1. BCoMo [Pnma]: r2SCAN, for its lowest face surface formation energy per unit area 3.26 J/m^2, Φ 4.92 eV
2. GeS36Sc5Ta18 [P312]: r2SCAN+rVV10, for its lowest face surface formation energy per unit area 0.28 J/m^2, Φ 4.69 eV